formula  symmetry  theory  result
tetragonal Al3ZnBa  I-4m2, tetragonal  r²SCAN-L  volume of the conventional unit cell 228.9 Å³; number of formula units Z 2
Sn5Pb7Si4  P3m1  MACE-MPA-0 (machine-learned potential)  volume of the conventional unit cell (Z = 1) 540.4 Å³; volume per atom 33.77 Å³
hexagonal MoZrC2  P6_3/mmc, hexagonal  r2SCAN  volume of the conventional unit cell (8 atoms) 91.36 Å³; volume per atom 11.42 Å³
tetragonal RhFeSrAs2  I-4m2, tetragonal  r2SCAN  volume of the conventional unit cell 198.6 Å³; number of formula units Z 2
orthorhombic ordered Ba0.75Sr0.25O2  Fmmm, orthorhombic  SevenNet-l3i5 (machine-learned potential)  volume of the conventional unit cell 864.8 Å³; number of atoms in the cell 48
Y6RuGa2  P-62m  r2SCAN  volume of the conventional unit cell (9 atoms) 231.0 Å³
NdZnB5O10  P21/c  r2SCAN  volume of the conventional unit cell (68 atoms) 624.2 Å³; volume per atom 9.180 Å³
hexagonal CuScO2 (copper scandium oxide)  P-6m2, hexagonal  SevenNet-0 (machine-learned potential)  volume of the conventional unit cell (4 atoms) 50.94 Å³; volume per atom 12.74 Å³